I3K2Na [I4/mmm, No. 139] by TM → unit cell volume (Z = 2) 473.8 Å³
AuNi [P4/nmm, No. 129] by PBEsol → unit cell volume 54.84 Å³, number of formula units Z 2